Calculated properties

[GGA-PBEsol] BeMoO4 (space group F-43m): bulk modulus = 85 GPa
[r²SCAN] BaMg2In2N4 (space group P-3m1): bulk modulus = 112 GPa
[r²SCAN+rVV10] TlPb2Br5 (space group I4/mcm): bulk modulus = 25 GPa
[r²SCAN] NbVC2 (space group P-6m2): bulk modulus = 245 GPa
[SevenNet-l3i5 (machine-learned potential)] Ti4CP (space group I-4m2): bulk modulus = 94 GPa
[r²SCAN] LiScSn (space group P63/mmc): bulk modulus = 60 GPa
[r²SCAN] Fe3NiSi4 (space group R3), spin-unpolarized: bulk modulus = 236 GPa
[GGA-PBEsol] Zr2Mo2CN (space group I-4m2): bulk modulus = 184 GPa
[r²SCAN] ReMn (space group Pm-3m): bulk modulus = 227 GPa
[PET-MAD-S 1.6 (machine-learned potential)] TaNbC2 (space group P-6m2): bulk modulus = 245 GPa
[r²SCAN] Rb2Hg7 (space group P-3m1): bulk modulus = 17 GPa
[GGA-PBEsol] Li2AuGa (space group F-43m): bulk modulus = 70 GPa
[r²SCAN] HgCr2O4 (space group Fd-3m): bulk modulus = 181 GPa
[r²SCAN] TaRe2B6 (space group Cmcm): bulk modulus = 322 GPa
[r²SCAN] BaMoOsP2 (space group I-4m2): bulk modulus = 93 GPa
[GGA-PBEsol] CsCl-type TiFe: bulk modulus = 211 GPa
[LDA] Al3P2As (space group Imm2): bulk modulus = 84 GPa
[GGA-PBEsol] Zn2SSe (space group P3m1), ε_biax = -1.5% in the (0001) plane: bulk modulus = 78 GPa
[r²SCAN] Ba4Mo13O14N7 (space group P4/mmm): bulk modulus = 231 GPa
[r²SCAN] YOsIr (space group Imma): bulk modulus = 217 GPa
[r²SCAN] Dy5S7 (space group C2/m): bulk modulus = 85 GPa
[r²SCAN+rVV10] tetragonal Na3SbS4 (space group P-421c): bulk modulus = 26 GPa
[r²SCAN+rVV10] RbTl3S4 (space group P4/mcc): bulk modulus = 30 GPa
[SevenNet-l3i5 (machine-learned potential)] Hf4Nb2CN5 (space group P3m1): bulk modulus = 274 GPa